Simulation summary

| compound | symmetry | theory | result |
|---|---|---|---|
| Al5GaP5As | Cm | rVV10 | unit cell volume 514.9 Å³; number of formula units Z 2 |
| Al2Ga4NSb5 | P3m1 | r2SCAN | cell volume (Z = 1) 314.9 Å³ |
| Ag3H2F | I4/mmm | r2SCAN | volume of the conventional unit cell 157.5 Å³; number of atoms in the cell 12 |
| rock-salt AgCl | Fm-3m | PBE+D4 | unit cell volume 167.9 Å³; number of formula units Z 4 |
| Mg2Ge2PSbAs2 | C2 | HSE06 | unit-cell volume 406.0 Å³; number of atoms in the cell 16; volume per atom 25.38 Å³ |
| SrGeF6 | R-3m | r2SCAN | conventional cell volume (hexagonal axes, 24 atoms) 297.8 Å³; volume per atom 12.41 Å³ |
| intermetallic Pd3AuSn | C2/c | PBEsol | unit cell volume (Z = 4) 320.7 Å³ |
| Heusler GaTiCo2 | - | r²SCANh | cell volume (16 atoms) 199.7 Å³ |
| Al2In3Sb2As3 | R3m | SevenNet-l3i5 (machine-learned potential) | cell volume V (hexagonal axes) 894.3 Å³; number of atoms in the cell 30 |
| Ca2MgS3 | Immm | HSE06 | volume of the conventional unit cell 255.4 Å³; number of atoms in the cell 12 |
| KTa3MoSi8N16 | P-6m2 | r2SCAN | conventional cell volume (Z = 1) 360.8 Å³ |
| lead zirconium titanium oxide Pb2ZrTiO6 | Pmm2 | LDA | cell volume (10 atoms) 131.7 Å³ |
| intermetallic Zr3Pd12Ag | P4/mmm | r2SCAN | unit cell volume (Z = 1) 254.4 Å³ |
| CsYO2 | P63/mmc | r2SCAN | unit cell volume 147.8 Å³; number of atoms in the cell 8 |
| BaNi2Si2 | Cmcm | r²SCAN+rVV10 | unit-cell volume (20 atoms) 388.6 Å³ |
| rubidium lithium chromium telluride Rb3Li2CrTe4 | P21/m | r2SCAN | cell volume V (Z = 2) 665.0 Å³; volume per atom 33.25 Å³ |